Computed values

r2SCAN run on NiRuIr (space group Imm2) finished: volume = 12.8 Å³ per atom
r2SCAN run on tetragonal La2CaSiN (space group P4/mmm) finished: states at the Fermi level = 0.43 per eV per atom
r2SCAN run on tetragonal Ir2PrGe2 (space group P4/nmm) finished: nearest neighbours (Ir–Ge) = 2.45 Å, nearest neighbours (Pr–Ir) = 3.25 Å
r2SCAN run on monoclinic Zn2Au5Ca4 (space group P2/m) finished: states at the Fermi level = 0.38 per eV per atom
r2SCAN run on tetragonal GaIn2Sc3 (space group P4/mmm) finished: plasma frequency = 3.60 eV, rms Fermi velocity = 4.25 ×10⁵ m/s, resistivity times mean free path = 18.0 ×10⁻¹⁶ Ω m², lowest plasma frequency = 3.20 eV, highest plasma frequency = 3.78 eV, resistivity times mean free path along best axis = 15.4 ×10⁻¹⁶ Ω m²
r²SCAN+U run on trigonal NpFeMgO6 (space group P-31c) finished: sizes of spin moments (with spin-orbit coupling, Fe) = 4.04 μB
r²SCAN+SOC run on cubic Ge3TaC (space group Pm-3m) finished: density of states within about 0.4 eV of the Fermi level = 0.693 states/eV per atom
r²SCAN+U run on tetragonal PdCoLiF6 (space group P42nm) finished: distance to the next valence band of its spin = 0.00 eV
r2SCAN run on (111)-oriented tetragonal InBe2Hf2 surface (space group P4/mbm) finished: surface energy = 2.21 J/m²
r²SCAN+rVV10 run on monoclinic Ta6TeSe2 (space group C2/m) finished: mean Bader basin volume (Ta) = 16.7 Å³, mean Bader basin volume (Te) = 30.5 Å³, mean Bader basin volume (Se) = 24.9 Å³
r2SCAN run on monoclinic Be2Zr3B4 (space group C2/m) finished: electrons per atom (filled shells, Zr 4d) = 2.9, band centre from the Fermi level (filled shells, Zr 4d) = -2.30 eV, electrons per atom (filled shells, B 2p) = 2.5, band centre from the Fermi level (filled shells, B 2p) = -3.04 eV
PBEsol run on tetragonal Pd5TiSi4 (space group P4/mmm) finished: energy of formation = -0.43 eV per atom
r²SCANh run on orthorhombic ZnLa2O4 (space group Pnma) finished: theoretical band gap = 4.09 eV
HSE06 + spin-orbit coupling run on orthorhombic VCu2RbS4 (space group Ama2), hole-type charge carriers finished: highest power factor over relaxation time (300 K) = 18 ×10¹⁰ W/(m K² s), highest power factor over relaxation time (600 K) = 36 ×10¹⁰ W/(m K² s), highest power factor over relaxation time (900 K) = 45 ×10¹⁰ W/(m K² s)
r²SCAN+rVV10 run on non-crystalline Si–Mg–O (30.1 at.% Si, 4.9 at.% Mg and 65 at.% O) (remark: a learned potential made the glass) finished: mean Born charge (Mg) = 1.98 e, mean Born charge (O) = -1.61 e, mean Born charge (Si) = 3.17 e
r2SCAN run on rhombohedral Ti6GeN (space group R-3m) finished: electrons per atom (filled shells, Ti 3d) = 2.9, band centre from the Fermi level (filled shells, Ti 3d) = -1.54 eV, electrons per atom (filled shells, Ge 4s) = 1.4, band centre from the Fermi level (filled shells, Ge 4s) = -9.32 eV, electrons per atom (filled shells, Ge 4p) = 3.4, band centre from the Fermi level (filled shells, Ge 4p) = -3.15 eV
r2SCAN run on hexagonal Bi3ZnHf5 (space group P63/mcm) finished: interband ε2 (3 eV) = 15, interband ε2 (5 eV) = 13
r2SCAN run on monoclinic Ga3Zn2Ag2 (space group C2/m) finished: mean Bader basin volume (Ag) = 18.5 Å³, mean Bader basin volume (Zn) = 14.7 Å³, mean Bader basin volume (Ga) = 16.8 Å³
HSE06 run on triclinic Fe2CaNaCl8 (space group P-1) finished: theoretical band gap = 0.16 eV
r²SCAN+rVV10 run on non-crystalline La–Zr–O–N (22.9 at.% La, 15.3 at.% Zr, 55.6 at.% O and 6.2 at.% N) (remark: a learned potential made the glass) finished: harmonic heat capacity (100 K) = 0.173 J/(g K), harmonic heat capacity (150 K) = 0.251 J/(g K), harmonic heat capacity (200 K) = 0.305 J/(g K), harmonic heat capacity (250 K) = 0.342 J/(g K), harmonic heat capacity (300 K) = 0.368 J/(g K), harmonic heat capacity (400 K) = 0.399 J/(g K)
r2SCAN run on trigonal InAg6La2 (space group P-3m1) finished: electrons per atom (filled shells, In 5s) = 1.3, band centre from the Fermi level (filled shells, In 5s) = -5.87 eV, electrons per atom (filled shells, In 5p) = 2.6, band centre from the Fermi level (filled shells, In 5p) = -2.20 eV
HSE06 run on alpha-Al2O3, F_O-V_O complex (remark: F_O–v_O(-2) has rearranged away from the named sites) finished: binding energy (positive if they attract) (F_O(-1) + v_O(-1) → F_O–v_O(-2)) = 1.30 eV
r2SCAN run on (11-20)-oriented hexagonal Fe6Ge2B surface (space group P-62m), terminated by 2 Fe, with Ge2B beneath finished: work function = 4.13 eV
r2SCAN run on AgVTeO6 (space group P-31c) finished: bulk over shear modulus = 3.13, longitudinal sound speed = 4.69 km/s, transverse sound speed = 2.22 km/s, mean sound speed = 2.49 km/s, Debye temperature = 319 K, minimum lattice thermal conductivity = 0.94 W/(m K)
r2SCAN run on orthorhombic FeGdON (space group Pca21) finished: field gradient Vzz (Gd) = -15.5 ×10²¹ V/m², field gradient's asymmetry (Gd) = 0.53, quadrupole coupling size (Gd) = 475 MHz, highest NQR line (Gd) = 248 MHz, field gradient Vzz (Fe) = 6.61 ×10²¹ V/m², field gradient's asymmetry (Fe) = 0.98
r²SCAN with hybrid band edges run on a-Ba0.9Mg0.1O/GaN insulator-semiconductor interface (remark: a learned potential made the glass) finished: hole barrier = -0.308 eV
r²SCAN+rVV10 run on tetragonal SnHgAg2Te4 (space group I-42m) (remark: with most of the surface rearranged) finished: elongation of the equilibrium shape = 1, flatness of the equilibrium shape = 1.139, share of the equilibrium shape on its main form of face = 49 %, mean surface energy of the equilibrium shape = 0.36 J/m², formation energy of a 5 nm particle = -0.044 eV per atom, sphericity of the equilibrium shape = 0.93
HSE06 run on tetragonal SnHg2Cs2Cl4 (space group I4/mmm) finished: theoretical band gap = 0.00 eV
HSE06 run on cubic SrHfO3 (space group Pm-3m), (210) surface, ending in SrO over HfO2, from the bulk band edges finished: surface ionization energy = 5.00 eV
r²SCAN+U run on orthorhombic MnCaO2 (space group Pmmn) finished: nearest neighbours (Mn–O) = 2.20 Å, nearest neighbours (Ca–O) = 2.33 Å
r2SCAN run on orthorhombic CdCu2SiTe2S2 (space group Fmm2), T = 300 K finished: lattice thermal conductivity = 2.4 W/(m K), isotopically pure lattice thermal conductivity = 2.4 W/(m K), lattice thermal conductivity in 100 nm grains = 1.4 W/(m K), lattice thermal diffusivity = 1.5 mm²/s, isochoric heat capacity = 1.65 MJ/(m³ K), heat capacity weighted anharmonic linewidth percent of frequency = 3.5
HSE06 run on triclinic Mo4Nb3Sr3S14F3 (space group P1) finished: theoretical band gap = 1.73 eV